{"compound": "Nb2WRu4Co", "space_group": "C2/m", "method": "PET-OMat-S (machine-learned potential)", "modulus of rigidity (Hill average) [GPa]": 90.80, "E_Hill [GPa]": 242.7, "Poisson's ratio (Hill)": 0.337, "polycrystalline P-wave velocity [km s⁻¹]": 5.620, "S-wave velocity of the polycrystalline material [km s⁻¹]": 2.788, "Debye temperature ΘD from the average sound velocity [K]": 379.4}
{"compound": "La3Cd4", "space_group": "Immm, No. 71", "method": "MACE-MPA-0 (machine-learned potential)", "modulus of rigidity (Hill average) [GPa]": 10.88, "E_Hill [GPa]": 29.59, "Poisson's ratio (Hill)": 0.360, "polycrystalline P-wave velocity [km s⁻¹]": 2.656, "S-wave velocity of the polycrystalline material [km s⁻¹]": 1.244, "Debye temperature ΘD from the average sound velocity [K]": 135.3}